Simulation summary

According to r2SCAN+U, MgNiGe2O6 (space group C2/c) has a unit cell volume of 468.0 Å³ and a number of formula units Z of 4.
At the DFT (r2SCAN) level, Sc5Co4Ni4Si2 (space group I41/a) shows a unit cell volume (60 atoms) of 819.6 Å³.
At the SevenNet-0 (machine-learned potential) level, Cr3Fe4 (space group C2/m) shows a unit cell volume of 158.2 Å³ and a number of formula units Z of 2.
At the DFT (PBEsol) level, HfW3Si4 (space group Pmm2) shows a unit cell volume (Z = 1) of 121.5 Å³.
At the DFT (PBEsol) level, In5NAs4 (space group R3m) shows a volume of the conventional unit cell (hexagonal axes, Z = 3) of 764.3 Å³.
At the r2SCAN+rVV10 level, NbSCl (space group P2_1/m) shows a cell volume V of 123.8 Å³ and a number of formula units Z of 2.
According to PBE+D3, HfAu3 (space group Pmmn) has a cell volume (8 atoms) of 142.0 Å³.
According to DFT (r2SCAN), Sr6NiAu2 (space group R-3) has a unit cell volume (hexagonal axes, Z = 3) of 1087 Å³.
According to DFT (PBEsol), Zr6RuC (space group P-1) has a unit cell volume of 152.8 Å³ and a number of formula units Z of 1.
At the DFT (r2SCAN) level, CoPd2Pt6 (space group P-6m2) shows a cell volume V of 135.0 Å³, a number of formula units Z of 1 and a volume per atom of 15.00 Å³.
At the MACE-MPA-0 (machine-learned potential) level, Ca2MgHgP4 (space group I-4m2) shows a volume of the conventional unit cell of 337.3 Å³ and a number of formula units Z of 2.
At the DFT (PBEsol) level, TiNb6N7 (space group R-3m) shows a unit cell volume (hexagonal axes, Z = 3) of 433.7 Å³ and a volume per atom of 10.33 Å³.
According to DFT (r2SCAN), NaV2Co2Sb3 (space group P3m1) has a unit-cell volume of 157.0 Å³ and a number of atoms in the cell of 8.
At the DFT (r2SCAN) level, quadruple perovskite LaMn3Cr4O12 shows a cell volume V (Z = 2) of 403.2 Å³ and a volume per atom of 10.08 Å³.
According to PBE+U, Co3P2O9 (space group I4cm) has a volume of the unit cell of 742.0 Å³, a number of atoms in the cell of 56 and a volume per atom of 13.25 Å³.
According to DFT (r2SCAN), W2Mo4RuCu (space group Pmmm) has a unit-cell volume (Z = 1) of 120.2 Å³ and a volume per atom of 15.02 Å³.
According to HISS, Cu2Ga2SeSTe2 (space group C2) has a unit-cell volume of 377.9 Å³ and a number of formula units Z of 2.
According to PET-MAD-S 1.6 (machine-learned potential), cubic K2TeBr6 has a unit cell volume (36 atoms) of 1240 Å³.
At the r2SCAN+rVV10 level, Ba2Bi (space group P4/nmm) shows a unit cell volume (6 atoms) of 265.0 Å³.
According to SevenNet-l3i5 (machine-learned potential), Au6GaAlH12 (space group R-3m) has a volume of the unit cell (hexagonal axes) of 746.1 Å³ and a number of formula units Z of 3.
According to DFT (PBEsol), rock-salt SnTe has a cell volume V of 247.2 Å³ and a number of atoms in the cell of 8.
According to DFT (PBE), Na3MoO3N (space group Pmn2_1) has a cell volume (Z = 2) of 262.1 Å³.
According to DFT (PBEsol), Zn4SSe2Te (space group I-42m) has a unit cell volume of 365.1 Å³ and a number of atoms in the cell of 16.
At the SCAN level, Si2GeC (space group I2_12_12_1) shows a volume of the conventional unit cell of 245.4 Å³ and a number of formula units Z of 4.
At the DFT (r2SCAN) level, Ta44CrB90 (space group C2/m) shows a unit cell volume (270 atoms) of 2457 Å³.
At the DFT (r2SCAN) level, LiCl (space group P63/mmc) shows a cell volume V (4 atoms) of 78.56 Å³.
According to hybrid DFT (HSE06), Al2BNAs2 (space group Cm) has a conventional cell volume (Z = 2) of 181.2 Å³.
According to PET-OMat-S (machine-learned potential), Ba2SrCoSe6 (space group Fm-3m) has a cell volume of 1158 Å³ and a number of formula units Z of 4.
At the rev-vdW-DF2 level, GeSb2Te4 (space group R3m) shows a cell volume V (hexagonal axes, Z = 3) of 654.8 Å³ and a volume per atom of 31.18 Å³.
According to DFT (r2SCAN), PdSn (space group Pnma) has a unit-cell volume of 155.8 Å³, a number of atoms in the cell of 8 and a volume per atom of 19.47 Å³.
According to DFT (r2SCAN), M'-LuTaO4 has a unit-cell volume of 142.7 Å³ and a number of atoms in the cell of 12.
At the r2SCAN+rVV10 level, Zr5Ag2Sb (space group I4/mcm) shows a volume of the conventional unit cell of 691.2 Å³ and a number of atoms in the cell of 32.